At the HSE level, MgAuAs (No. 194) shows a calculated band gap of 0.00 eV.

According to HSE, Y<sub>2</sub>Zr<sub>2</sub>O<sub>7</sub> (No. 1) has a calculated band gap of 5.47 eV.

At the r²SCANh level, In<sub>2</sub>GeS<sub>5</sub> (No. 1) shows a calculated band gap of 2.73 eV.

At the PBEsol+SOC level, TiRhAl<sub>2</sub> (No. 99) shows a calculated band gap of 0.00 eV.